Calculated properties

With r2SCAN+rVV10 with HSE06 band edges, we obtain for interstitial H in Cs2LiScCl6 (R-3m) (in the growth that favours it most) a defect formation energy with E_F halfway between the VBM and CBM of 1.74 eV.

With r2SCAN with HSE06 band edges, we obtain for a V_Se center in Ca3SeS2 (P-3m1, #164) (Δμ at the growth limit of lowest defect ΔH_f) (remark: further charges may be stable) a defect formation energy with E_F halfway between the VBM and CBM of -0.67 eV.